Computed values

1. TiPtCu (space group P6̄m2): SCAN+rVV10 unit cell volume 42.07 Å³, number of atoms in the cell 3, volume per atom 14.02 Å³